DFT results

Within r2SCAN+U, ErVO4 (I41/amd) is found to have a unit cell volume (24 atoms) of 310.8 Å³.
tetragonal SrAg$_2$P$_4$ (I4/mmm, No. 139) was studied in PET-MAD-S 1.6 (machine-learned potential), where its cell volume (14 atoms) equals 308.5 Å³ and its volume per atom equals 22.04 Å³.
Within CHGNet 0.3.0 (machine-learned potential), WC-type WN is found to have a conventional cell volume of 20.80 Å³ and a number of atoms in the cell of 2.
Within r2SCAN, ilmenite CdTiO3 (R-3) is found to have a unit cell volume (hexagonal axes, Z = 6) of 354.6 Å³.
triclinic V$_8$O$_{19}$ (P1, No. 1) was studied in r2SCAN, where its conventional cell volume (54 atoms) equals 610.2 Å³.
Hf6Zn7 (R-3m) was studied in SevenNet-0 (machine-learned potential), where its cell volume (hexagonal axes) equals 679.1 Å³ and its number of formula units Z equals 3.
Within MACE-MPA-0 (machine-learned potential), hexagonal HfSiO$_4$ (P6$_3$mc, No. 186) is found to have a unit cell volume (Z = 2) of 281.1 Å³ and a volume per atom of 23.42 Å³.
trigonal Ru$_2$Co$_5$Ni$_3$ (P3m1, No. 156) was studied in r2SCAN, where its volume of the conventional unit cell (10 atoms) equals 114.6 Å³.
BaSrRu2O6 (P4/mmm) was studied in r2SCAN, where its unit cell volume equals 126.1 Å³ and its number of formula units Z equals 1.
tetragonal Cs$_4$VCl$_6$ (P4/mnc, No. 128) was studied in r2SCAN+U+rVV10, where its volume of the unit cell equals 775.7 Å³ and its number of formula units Z equals 2.
Within r2SCAN+rVV10, hexagonal ScNbTe$_2$ (P$\bar{6}$m2, No. 187) is found to have a unit cell volume (Z = 1) of 91.12 Å³ and a volume per atom of 22.78 Å³.
cubic Hf$_3$Pb (Pm$\bar{3}$m, No. 221) was studied in PET-OMat-S (machine-learned potential), where its unit cell volume (Z = 1) equals 89.73 Å³ and its volume per atom equals 22.43 Å³.
Within PBE+D3(BJ), monoclinic Mo3ReS5Se3 (Cm) is found to have a unit cell volume (24 atoms) of 432.2 Å³.
Mo3WSe12 (R-3) was studied in PET-OMAD-S (machine-learned potential), where its unit cell volume (hexagonal axes) equals 1027 Å³ and its number of formula units Z equals 3.
L21 VCo$_2$Sn was studied in SevenNet-0 (machine-learned potential), where its unit cell volume equals 218.6 Å³ and its number of formula units Z equals 4.
Within r2SCAN, Ni6SiSb (P4/mmm) is found to have a unit cell volume of 91.98 Å³, a number of formula units Z of 1 and a volume per atom of 11.50 Å³.
monoclinic NaFe$_2$F$_6$ (C2/m, No. 12) was studied in PBE, where its unit cell volume equals 247.0 Å³ and its number of atoms in the cell equals 18.
Within MACE-MPA-0 (machine-learned potential), LaAgZn2Al (Imm2) is found to have a unit cell volume of 210.6 Å³ and a number of formula units Z of 2.
monoclinic PtIr$_3$Ge$_2$Si$_2$ (Pm, No. 6) was studied in MACE-MPA-0 (machine-learned potential), where its unit cell volume equals 122.9 Å³, its number of atoms in the cell equals 8 and its volume per atom equals 15.37 Å³.
Within r2SCAN, cubic NaPd$_3$S$_4$ (Pm$\bar{3}$n, No. 223) is found to have a cell volume (16 atoms) of 290.4 Å³ and a volume per atom of 18.15 Å³.
Bi2WO6 (C2) was studied in r2SCAN, where its conventional cell volume equals 508.3 Å³ and its number of atoms in the cell equals 36.
NbTi (Pm-3m) was studied in BLYP, where its volume of the conventional unit cell equals 36.19 Å³ and its number of formula units Z equals 1.
hexagonal MoC (P6$_3$/mmc, No. 194) was studied in r2SCAN, where its unit cell volume equals 40.60 Å³ and its number of atoms in the cell equals 4.
Within BLYP, tetragonal Ca$_2$LaGeN (P4/mmm, No. 123) is found to have a unit cell volume (5 atoms) of 120.8 Å³.